[PET-MAD-S 1.6 (machine-learned potential)] AuInSn2 (P-3m1): unit cell volume (Z = 1) = 105.4 Å³
[PBE] Ca2ZrTiO6 (C2/m): volume of the conventional unit cell = 248.4 Å³, number of formula units Z = 2